Computed values

CaAlTaO5 (C2/c), Mn on Ta's site, in the growth that favours it most by r2SCAN with HSE06 band edges => formation energy with Fermi level at valence band top (charge 0) 2.06 eV, formation energy with Fermi level at valence band top (charge -1) 3.18 eV, formation energy with Fermi level at valence band top (charge -2) 7.03 eV, formation energy with Fermi level at valence band top (charge -3) 11.65 eV
scandium indium sulfide (ScInS3) (Cmc2_1), vacancy on the S sublattice (V_{S}), Wyckoff site 4a, (x, y, z) = (0, 0.27, 0.27), atomic chemical potentials minimizing the defect formation energy by r2SCAN+rVV10 with HSE06 band edges (remark: further charges may be stable) => formation energy with Fermi level at valence band top (charge +2) -0.59 eV, formation energy with Fermi level at valence band top (charge +1) 1.13 eV, formation energy with Fermi level at valence band top (charge 0) 1.98 eV
Ga2 S2 Te1 (Cc), N incorporated on the S sublattice (N_{S}), Wyckoff site 4a, (x, y, z) = (0.03, 0.41, 0.11), atomic chemical potentials minimizing the defect formation energy by r2SCAN+rVV10 with HSE06 band edges (remark: further charges may be stable) => formation energy with Fermi level at valence band top (charge 0) 2.72 eV, formation energy with Fermi level at valence band top (charge -1) 2.98 eV
silver cadmium aluminum sulfide (AgCd2AlS4) (I-42m), vacancy on the Cd sublattice (V_{Cd}), in the growth regime where the defect forms most readily by r2SCAN with HSE06 band edges => formation energy with Fermi level at valence band top (charge +4) 2.35 eV, formation energy with Fermi level at valence band top (charge +2) 1.63 eV, formation energy with Fermi level at valence band top (charge -1) 2.96 eV, formation energy with Fermi level at valence band top (charge -2) 4.18 eV
In1 O4 Sb1 (P2_1/c), H at an interstitial site (H_{i}), in the growth regime where the defect forms most readily by r2SCAN with HSE06 band edges => formation energy with Fermi level at valence band top (charge +1) -2.14 eV, formation energy with Fermi level at valence band top (charge 0) 0.57 eV
TlTaS3 (Pnma), interstitial H, in the growth that favours it most by r2SCAN with HSE06 band edges => formation energy with Fermi level at valence band top (charge +1) -0.11 eV, formation energy with Fermi level at valence band top (charge 0) 0.98 eV, formation energy with Fermi level at valence band top (charge -1) 2.62 eV
Ba1 O8 P2 Zn2 (P2_1/c), Mn incorporated on the Zn sublattice (Mn_{Zn}), Wyckoff site 4e at 0.43, 0.07, 0.71, growth conditions giving the lowest defect formation energy by r2SCAN with HSE06 band edges => formation energy with Fermi level at valence band top (charge +2) -3.11 eV, formation energy with Fermi level at valence band top (charge +1) -2.29 eV
monoclinic Ga2S3 (Cc), Cr on Ga's site, site 4a at 0.16 0.4 0.49, in the growth that favours it most by r2SCAN with HSE06 band edges => formation energy with Fermi level at valence band top (charge +1) 0.92 eV, formation energy with Fermi level at valence band top (charge 0) 1.55 eV, formation energy with Fermi level at valence band top (charge -1) 3.20 eV, formation energy with Fermi level at valence band top (charge -2) 6.01 eV, formation energy with Fermi level at valence band top (charge -3) 9.60 eV
H1 K1 Na2 O2 (I4mm), F incorporated on the O sublattice (F_{O}), Wyckoff site 2a, (x, y, z) = (0, 0, 0.36), atomic chemical potentials minimizing the defect formation energy by r2SCAN with HSE06 band edges => formation energy with Fermi level at valence band top (charge +1) -1.89 eV, formation energy with Fermi level at valence band top (charge -1) 5.42 eV
SrIn2P2 (P63/mmc), interstitial H, in the growth that favours it most by r2SCAN+rVV10 with HSE06 band edges (remark: further charges may be stable) => formation energy with Fermi level at valence band top (charge +1) 1.37 eV, formation energy with Fermi level at valence band top (charge -1) 2.01 eV
As1 Ga4 Sb3 (P-43m), O incorporated on the As sublattice (O_{As}), in the growth regime where the defect forms most readily by r2SCAN+rVV10 with HSE06 band edges => formation energy with Fermi level at valence band top (charge +1) 2.83 eV, formation energy with Fermi level at valence band top (charge 0) 3.06 eV, formation energy with Fermi level at valence band top (charge -1) 3.36 eV
CdInPS (R3m), N on S's site, in the growth that favours it most by r2SCAN+rVV10 with HSE06 band edges => formation energy with Fermi level at valence band top (charge +1) 3.85 eV, formation energy with Fermi level at valence band top (charge 0) 3.05 eV, formation energy with Fermi level at valence band top (charge -1) 3.11 eV
Mo1 O12 Se3 Y2 (P-1), F incorporated on the O sublattice (F_{O}), 2i, frac. coords. 0.08 0.6 0.38, growth conditions minimizing the defect's E_form by r2SCAN with HSE06 band edges => formation energy with Fermi level at valence band top (charge +1) -1.57 eV, formation energy with Fermi level at valence band top (charge 0) 1.44 eV, formation energy with Fermi level at valence band top (charge -1) 4.81 eV
Se8 Sn3 Te1 (R-3m), Tb incorporated on the Te sublattice (Tb_{Te}), in the growth regime where the defect forms most readily by r2SCAN+rVV10 with HSE06 band edges (remark: further charges may be stable) => formation energy with Fermi level at valence band top (charge +1) 1.72 eV, formation energy with Fermi level at valence band top (charge -1) 1.36 eV
orthorhombic antiperovskite Ca3AsN, O incorporated on the As sublattice (O_{As}), in the growth regime where the defect forms most readily by r2SCAN with HSE06 band edges => formation energy with Fermi level at valence band top (charge +1) 1.05 eV, formation energy with Fermi level at valence band top (charge 0) 2.17 eV, formation energy with Fermi level at valence band top (charge -1) 3.68 eV
Bi2 S1 Se2 (Pnma), S interstitial (S_{i}), in the growth regime where the defect forms most readily by r2SCAN+rVV10 with HSE06 band edges => formation energy with Fermi level at valence band top (charge +2) 0.00 eV, formation energy with Fermi level at valence band top (charge +1) 0.87 eV, formation energy with Fermi level at valence band top (charge 0) 1.08 eV, formation energy with Fermi level at valence band top (charge -1) 2.95 eV, formation energy with Fermi level at valence band top (charge -2) 3.79 eV
O2 S1 Se1 Sr2 Zn2 (P3m1), vacancy on the Zn sublattice (V_{Zn}), 1c site (2/3, 1/3, 0.26), most favorable growth conditions for the defect by r2SCAN with HSE06 band edges => formation energy with Fermi level at valence band top (charge -2) 5.16 eV
HP2-SiS2 (P21/c), P on Si's site, site 4e at 0.2 0.13 0.66, in the growth that favours it most by r2SCAN with HSE06 band edges => formation energy with Fermi level at valence band top (charge +1) -1.27 eV, formation energy with Fermi level at valence band top (charge 0) 1.17 eV, formation energy with Fermi level at valence band top (charge -1) 3.77 eV
Cu2HfTe3 (C2/m), Cr on Hf's site, in the growth that favours it most by r2SCAN with HSE06 band edges (remark: further charges may be stable) => formation energy with Fermi level at valence band top (charge -1) 0.63 eV, formation energy with Fermi level at valence band top (charge -2) 1.63 eV
full-Heusler Fe2TiSi, B incorporated on the Si sublattice (B_{Si}), in the growth regime where the defect forms most readily by r2SCAN with HSE06 band edges => formation energy with Fermi level at valence band top (charge 0) 3.07 eV, formation energy with Fermi level at valence band top (charge -1) 3.07 eV
NASICON NaSn2(PO4)3 (R-3c), Mg incorporated on the Na sublattice (Mg_{Na}), in the growth regime where the defect forms most readily by r2SCAN with HSE06 band edges => formation energy with Fermi level at valence band top (charge +1) -2.12 eV, formation energy with Fermi level at valence band top (charge 0) 2.32 eV, formation energy with Fermi level at valence band top (charge -1) 5.88 eV
indium gallium sulfide (InGaS3) (Cmc2_1), Ga interstitial (Ga_{i}), in the growth regime where the defect forms most readily by r2SCAN+rVV10 with HSE06 band edges (remark: further charges may be stable) => formation energy with Fermi level at valence band top (charge +3) -3.41 eV, formation energy with Fermi level at valence band top (charge +2) -1.48 eV, formation energy with Fermi level at valence band top (charge +1) -0.21 eV
rubidium bismuth chromium oxide (RbBiCr4O14) (P2_1/c), Rb on the Bi site (Rb_{Bi}), reservoirs: phases into which the host would decompose by r2SCAN with HSE06 band edges (remark: further charges may be stable) => formation energy with Fermi level at valence band top (charge 0) 3.22 eV, formation energy with Fermi level at valence band top (charge -2) 5.68 eV
Al3 N1 O3 (R-3m), Cr incorporated on the Al sublattice (Cr_{Al}), Wyckoff 9d, x = 0.5, y = 0, z = 0.5, optimal growth conditions for forming this defect by r2SCAN with HSE06 band edges (remark: further charges may be stable) => formation energy with Fermi level at valence band top (charge +3) -0.30 eV, formation energy with Fermi level at valence band top (charge +2) -1.23 eV, formation energy with Fermi level at valence band top (charge +1) -0.95 eV, formation energy with Fermi level at valence band top (charge 0) 0.64 eV, formation energy with Fermi level at valence band top (charge -1) 5.81 eV
Bi2 O13 P4 (C2/c), F incorporated on the O sublattice (F_{O}), 8f (0.11, 0.49, 0.39), growth conditions giving the lowest defect formation energy by r2SCAN with HSE06 band edges (remark: further charges may be stable) => formation energy with Fermi level at valence band top (charge +1) -2.80 eV, formation energy with Fermi level at valence band top (charge 0) 1.78 eV, formation energy with Fermi level at valence band top (charge -1) 5.45 eV
AgGaSiS4 (I-4), Ho on Ag's site, in the growth that favours it most by r2SCAN with HSE06 band edges => formation energy with Fermi level at valence band top (charge +2) -1.43 eV, formation energy with Fermi level at valence band top (charge +1) 0.97 eV, formation energy with Fermi level at valence band top (charge 0) 2.88 eV, formation energy with Fermi level at valence band top (charge -1) 6.25 eV, formation energy with Fermi level at valence band top (charge -2) 9.36 eV
orthorhombic Zr2WO4(PO4)2, Tb incorporated on the Zr sublattice (Tb_{Zr}), in the growth regime where the defect forms most readily by r2SCAN with HSE06 band edges (remark: further charges may be stable) => formation energy with Fermi level at valence band top (charge 0) 2.39 eV, formation energy with Fermi level at valence band top (charge -1) 4.02 eV
barium silver gold oxide (Ba4AgAuO6) (Cmcm), vacancy on the Au sublattice (V_{Au}), in the growth regime where the defect forms most readily by r2SCAN with HSE06 band edges => formation energy with Fermi level at valence band top (charge +3) 2.37 eV, formation energy with Fermi level at valence band top (charge +2) 1.78 eV, formation energy with Fermi level at valence band top (charge +1) 2.07 eV, formation energy with Fermi level at valence band top (charge 0) 2.51 eV, formation energy with Fermi level at valence band top (charge -1) 3.47 eV, formation energy with Fermi level at valence band top (charge -2) 4.97 eV
β-SnB4O7, C incorporated on the O sublattice (C_{O}), 4b (0.22 0.87 0.27), allowed μ_i giving the lowest defect E_form by r2SCAN with HSE06 band edges (remark: further charges may be stable) => formation energy with Fermi level at valence band top (charge 0) 4.86 eV, formation energy with Fermi level at valence band top (charge -1) 5.86 eV, formation energy with Fermi level at valence band top (charge -2) 8.22 eV
S1 Se1 Si1 (C2/m), F incorporated on the S sublattice (F_{S}), in the growth regime where the defect forms most readily by r2SCAN+rVV10 with HSE06 band edges => formation energy with Fermi level at valence band top (charge +1) 0.59 eV, formation energy with Fermi level at valence band top (charge 0) 1.73 eV, formation energy with Fermi level at valence band top (charge -1) 3.82 eV
Ge1 O6 Sr1 Te1 (P312), Pr incorporated on the Sr sublattice (Pr_{Sr}), in the growth regime where the defect forms most readily by r2SCAN with HSE06 band edges (remark: further charges may be stable) => formation energy with Fermi level at valence band top (charge +1) -3.18 eV, formation energy with Fermi level at valence band top (charge -1) 6.31 eV
monoclinic wolframite ScNbO4, Sc interstitial (Sc_{i}), in the growth regime where the defect forms most readily by r2SCAN with HSE06 band edges => formation energy with Fermi level at valence band top (charge +3) -8.05 eV, formation energy with Fermi level at valence band top (charge +2) -4.40 eV, formation energy with Fermi level at valence band top (charge +1) -0.38 eV, formation energy with Fermi level at valence band top (charge 0) 3.93 eV